Calculated properties

Q: What does r2SCAN meta-GGA give for SrCd(SeO₃)₂ (space group P2₁/c)?
A: The band-gap shift per unit pressure is -23.9 meV/GPa, the theoretical change in band gap per unit volumetric strain is 0.80 eV, the theoretical dE_g^dir/d ln V is 0.42 eV and the modulus of hydrostatic compression is 33.4 GPa.

Task: estimate the DFT (PBEsol) result for ErPdGa (001) (space group Pnma) (slab thickness = 3.8 Å).
Answer: D(E) averaged from about 0.2 eV below to about 0.2 eV above EF 2.982 states/eV per atom and max. atomic spin moment ms 2.407 μB

Task: estimate the r2SCAN meta-GGA result for Sr3WO6 (space group P21/c).
Answer: average self-force constant of Sr 125 N/m, average self-force constant of W 575 N/m and average self-force constant of O 184 N/m

Task: estimate the r2SCAN meta-GGA result for FeRu₂Ir₉ (space group P4/mmm).
Answer: highest spin moment in any atom-centred sphere 3.26 μB

Q: What does r2SCAN meta-GGA give for SiPN₃ (space group Cc) (remark: signs depend on the cell's orientation)?
A: The piezoelectric coefficient d31 is 0.2 pC/N, the piezoelectric coefficient d32 is -1.1 pC/N, the piezoelectric coefficient d33 is -0.1 pC/N and the piezoelectric coefficient d35 is 0.2 pC/N.

Task: estimate the DFT (PBEsol) result for ZrPdCuIn (space group P4₂/mmc).
Answer: D(E) averaged from about 0.4 eV below to about 0.4 eV above EF 0.432 states/eV per atom

Q: What does r2SCAN meta-GGA give for SrAlIO₆ (space group P3̄1c)?
A: The isochoric specific heat capacity (298 K) is 0.469 J/g·K.

Q: What does r2SCAN meta-GGA give for 2H-LiNbS₂?
A: The max. principal κL (300 K, BTE, r2SCAN) is 19.27 W/mK.

Task: estimate the DFT-LDA result for TaAlGe (space group I4mm) (on the lattice of WAlGe).
Answer: D(E) averaged from about 0.2 eV below to about 0.2 eV above EF 0.778 states/eV per atom and ⟨vF⟩ 3.665 10⁵ m/s

Q: What does r2SCAN meta-GGA give for CaNi5N4 (space group Pmm2)?
A: The enthalpy of formation is -0.07 eV per atom.

Task: estimate the r²SCAN + SOC result for ZrTi₂Ni₄Sb₄ (space group I4̄2m) (remark: The undoped crystal's own electrons and holes change the coefficient by 10 μV/K or more up to 10¹⁸ per cm³ at 600 K and up to 10¹⁹ at 900 K, and the second set's often at heavier doping and lower temperature too. Those values, of which some even have their sign reversed, hang on the gap, and on giving electrons and holes the same relaxation time. HSE06 gives these bands a gap of 0.92 eV).
Answer: intrinsic conductivity per unit relaxation time (σ/τ) at T = 600 K 0.0075 ×10¹⁸ per Ω m s and intrinsic conductivity per unit relaxation time (σ/τ) at T = 900 K 0.18 ×10¹⁸ per Ω m s

Task: estimate the r2SCAN meta-GGA result for Nd₂AlGe₆ (space group C2/m).
Answer: distance between nearest germanium atoms 2.48 Å, distance between the nearest aluminum and germanium atoms 2.54 Å and distance between the nearest neodymium and germanium atoms 3.13 Å

Task: estimate the r²SCAN+rVV10 result for SrPo(100) with a TiAl(101) overlayer (remark: this method failed a lab check: work of separation).
Answer: ideal work of separation 1.06 J/m^2

Task: estimate the r2SCAN meta-GGA result for a neutral C monovacancy in TiTaC₂ (space group P4/mmm) (Wyckoff 1c, x = 0.5, y = 0.5, z = 0, carbon-rich).
Answer: formation energy 0.66 eV

Q: What does r2SCAN meta-GGA give for chromium dioxide (001) (space group Pnma) (top layer 2 O, then Cr)?
A: The tensile surface stress τ averaged over in-plane directions is -0.1 N/m.

Task: estimate the r²SCAN+rVV10 result for Sr₂Zn₂Sb₃ (space group C2/m).
Answer: density of states effective mass for electrons 0.64 m0, effective DOS Nc (T = 300 K) 1.3e+19 per cm³, ΔE to next CB 0.07 eV, hole effective mass mh* 0.32 m0, mdh* 0.80 m0 and NV (300 K) 1.8e+19 per cm³

Q: What does HSE06 + SOC give for holes in BaCu₂GeS₄ (space group P3₁21)?
A: The thermopower S with 1e+18 carriers/cm³ at 300 K is 527 μV K⁻¹, the thermopower S with 1e+19 carriers/cm³ at 300 K is 331 μV K⁻¹, the thermopower S with 1e+20 carriers/cm³ at 300 K is 145 μV K⁻¹ and the thermopower S with 1e+21 carriers/cm³ at 300 K is 47 μV K⁻¹.

Task: estimate the HSE06 hybrid DFT result for C₁₅H₁₃NO (space group Cc).
Answer: theoretical minimum direct band gap 3.94 eV and bandgap calculated with spin–orbit coupling (SOC) 3.63 eV

Q: What does DFT-LDA give for Cu₂HgSnSe₃Te (space group Cm)?
A: The cell volume per atom is 25.3 Å3/atom.

Q: What does r²SCAN+rVV10 give for chromium tritelluride (100) (space group P2₁/c) (top layer Te, then 2 Te, from the bulk band edges)?
A: The surface ionization energy is 5.21 eV.

Q: What does r²SCAN+rVV10 give for gallaborane (space group C2/c)?
A: The n(H 1s) per atom summed over filled states is 1.0 and the centre of gravity of the occupied H 1s states with respect to the top of the valence band is -2.65 eV.

Q: What does r²SCAN+rVV10 give for Cu₂GaAlTe₄ (space group I4̄) (at T = 600 K)?
A: The lattice thermal conductivity (kL) is 5.2 W/mK, the phonon thermal conductivity of the isotopically pure crystal is 5.3 W/mK, the lattice thermal conductivity κL for 100 nm grains is 2.6 W/mK, the phononic thermal diffusivity is 3.5 mm²/s, the constant-volume volumetric heat capacity ρc_v is 1.52 MJ/(m³ K) and the heat-capacity-weighted relative anharmonic linewidth (% of phonon frequency) is 3.1.

Task: estimate the r²SCAN+rVV10 result for C₅H₄BrNO₃ (space group Pna2₁).
Answer: magnitude of CQ(Br) 571 MHz and maximum bromine nuclear quadrupole resonance (NQR) frequency 286 MHz

Q: What does r2SCAN meta-GGA give for Y₄Mg (space group I4/mmm)?
A: The interband contribution to ε2 at 3 eV is 8.9 and the interband contribution to ε2 at 5 eV is 3.5.

Q: What does r2SCAN meta-GGA give for Sc₄Rh₂Ir (space group R3̄m)?
A: The n(Sc 3d) per atom summed over filled states is 1.8, the normalized first moment of the occupied Sc 3d projected density of states about EF is -2.13 eV, the n(Rh 4d) per atom summed over filled states is 8.5, the normalized first moment of the occupied Rh 4d projected density of states about EF is -2.63 eV, the n(Ir 5d) per atom summed over filled states is 8.2 and the normalized first moment of the occupied Ir 5d projected density of states about EF is -2.82 eV.

Q: What does r2SCAN meta-GGA give for Bi₁₄MoO₂₄ (space group P1)?
A: The electronic contribution to the dielectric constant is 5.18, the frequency of the lowest-lying optic mode at the zone centre is 23 cm-1 and the highest phonon frequency at Γ with the non-analytical term correction is 899 cm-1.

Task: estimate the r2SCAN meta-GGA result for Be₃CdZn₂Se₆ (space group P3m1).
Answer: theoretical lowest direct bandgap 1.879 eV

Q: What does DFT-LDA give for Y₃MnAl₃SiGe (space group P6̄)?
A: The D(E) averaged from about 0.4 eV below to about 0.4 eV above EF is 0.536 states/eV per atom, the spin polarization near EF is -47.43 %, the max. atomic spin moment ms is 1.632 μB, the MAE (positive for easy axis) is -0.032 meV per atom, the Ku is -0.279 MJ/m³ and the orbital magnetic moment of the most magnetic element is 0.041 μB.

Q: What does HSE06 + SOC give for electrons in 15R-zinc sulfide?
A: The thermopower S with 1e+20 carriers/cm³ at 900 K is -87 μV K⁻¹.

Q: What does r²SCAN+rVV10 give for a neutral Te monovacancy in alpha-germanium telluride (space group R3m) (Te-rich growth conditions)?
A: The change in total magnetization is 0.0 μB.

Task: estimate the HSE06 hybrid DFT result for Cu2CdO4 (space group I41/a).
Answer: largest principal value of the lattice thermal conductivity tensor at 300 K (HSE06, phonon BTE) 8.98 W/mK and ΔκL/κL from natural to isotopically pure composition (HSE06, 300 K) 1.14 %

Task: estimate the r²SCAN and r²SCAN+rVV10 result for Se₃S₂ (space group Cc) (remark: signs depend on the cell's orientation).
Answer: ionic contribution to the Pockels coefficient r11 -1.66 pm/V, ionic contribution to the Pockels coefficient r62 -2.05 pm/V, ionic contribution to the Pockels coefficient r21 -0.73 pm/V, ionic contribution to the Pockels coefficient r31 0.13 pm/V, ionic contribution to the Pockels coefficient r13 -0.11 pm/V and ionic contribution to the Pockels coefficient r53 -0.09 pm/V